DFT results

r2SCAN+SOC run on (10-10)-oriented Mg4Pt2PdAu surface [R-3m], 6.5 Å thick (remark: doubtful: it includes the strain energy of another functional's geometry) finished: surface energy = 1.37 J/m2
r2SCAN+rVV10 with HSE06 band edges run on R-3 BiI3(01-12) on F-43m InP(111)B finished: ΔEv (BiI3 relative to InP) = -0.985 eV, ΔEc (BiI3 relative to InP) = -0.366 eV
r2SCAN+rVV10 run on Fm-3m ScN(100) on P-3m1 BaMg2Bi2(10-11) finished: work of separation per unit area = 0.61 J/m2, shortest interatomic distance across the interface = 2.12 angstrom
PET-OMAD-S (machine-learned potential) run on Ti3W3Si4 [Amm2] finished: frequency of the lowest Γ-point optical mode (negative values denote imaginary frequencies) = 97.83 cm^-1
r2SCAN+U+rVV10 run on Cu2FeGa3O7 [R3m] finished: net spin moment = 0.00 μ_B/atom
r2SCAN run on Fe5Co6Al, (001)-cut slab, approximately 12 Å thick, {110} in cubic notation, with nickel replacing the outermost cobalt finished: density of states within about 0.2 eV of the Fermi energy = 0.342 states/eV per atom, spin polarization P close to the Fermi level = -4.32 %, largest local spin magnetic moment μ_spin = 3.292 μ_B
r2SCAN run on Zn5Cu4 [I4/mmm], 16 GPa (remark: without LO-TO splitting) finished: highest optical phonon frequency at Γ = 247 cm^-1
PBEsol run on LaInSe2 [P21] (remark: doubtful: it relaxed to a cell whose proportions differ from the given one's by over 8%) finished: G_Hill = 34.83 GPa, modulus of elasticity (Hill average) = 84.85 GPa, VRH Poisson's ratio = 0.218, polycrystalline longitudinal sound velocity = 3.822 km/s, vt (polycrystal) = 2.294 km/s
r2SCAN+U run on Li4FeW2SbO12 [P1] finished: energy above the ground-state hull = 42 meV/atom, mass density = 6.30 g cm⁻³
r2SCAN+rVV10 with HSE06 band edges run on CoAl(110) deposited on ThO2(110) finished: n-type Schottky barrier height = 3.16 eV
r2SCAN with HSE06 band edges run on ZnInPS [R3m], Zn monovacancy (V_{Zn}) (remark: further charges may be stable) finished: (−1/−2) CTL above the VBM = 0.73 eV, (−1/−2) CTL below the CBM = 0.97 eV
r2SCAN with HSE06 band edges run on In2(CN2)3 [R-3c], Cr atom occupying an In lattice site (Cr_{In}) (remark: further charges may be stable) finished: unpaired-electron count n_unp at a net charge of +1 = 2, unpaired-electron count n_unp at a net charge of 0 = 3
PET-MAD-S 1.6 (machine-learned potential) run on In3Al2N4As [Imm2], -0.8% isotropic strain within the (001) plane finished: strain energy = 0.930 meV/atom, mean in-plane stress σ∥ (positive = tensile) = -1.231 GPa
HSEsol run on LiAl3GeSb2 [Imm2] finished: volume = 24.0 A^3/atom
r2SCAN run on VW7 [P4/mmm] finished: real permittivity ε′ at 633 nm = -0.98, Im(ε) at 633 nm = 25
r2SCAN+rVV10 run on Zn2NiCu [P4/mmm] finished: volume = 11.9 A^3/atom
r2SCAN run on TiTa2Sn [P4/nmm] finished: mass density = 11.64 g cm⁻³, E_coh per atom = 6.00 eV atom⁻¹, DOS(EF) = 0.996 per eV per atom
r2SCAN run on La2Zn4InAl3 [P-4m2] finished: incompressibility = 75 GPa
r2SCAN+rVV10 shifted to the HSE06 gap run on TlPuBr6 [R-3] finished: refractive index extrapolated to infinite wavelength = 2.39, optical permittivity ε_opt = 5.71, n(589 nm) = 2.38, birefringence Δn at long wavelengths = 0.114, optical birefringence at 589 nm = 0.412, energy at which direct absorption first reaches 1 per micrometre = 1.48 eV
r2SCAN+SOC run on LaSi3 [Pmmn] finished: formation energy per atom = -0.25 eV atom⁻¹
r2SCAN with spin–orbit coupling run on β-MgAgSb (remark: The undoped crystal's own electrons and holes change the coefficient by 10 μV/K or more up to 10²¹ per cm³ at 300 K, up to 10²¹ at 600 K and up to 10²¹ at 900 K, and the second set's often at heavier doping and lower temperature too. Those values hang on the overlap, and on giving electrons and holes the same relaxation time. r2SCAN can close a real gap. HSE06 gives these bands no gap) finished: intrinsic charge-carrier density (ni, 300 K) = 4.5e+20 cm^-3, intrinsic charge-carrier density (ni, 600 K) = 4.7e+20 cm^-3, intrinsic charge-carrier density (ni, 900 K) = 5.1e+20 cm^-3
GW (G0W0@r2SCAN) run on Cs2KBiF6 [Fm-3m] finished: computed band gap Eg = 8.34 eV
r2SCAN+rVV10 with HSE06 band edges run on SrIn2P2(0001) [P63/mmc] on top of La2O3(0001) [P-3m1] finished: ΔEv (SrIn2P2 relative to La2O3) = 2.47 eV, ΔEc (SrIn2P2 relative to La2O3) = -1.81 eV
r2SCAN run on Y5Ir4Si10 [P4/mbm] finished: N(EF) with SOC = 0.37 per eV per atom, E_coh (SOC) = 5.81 eV atom⁻¹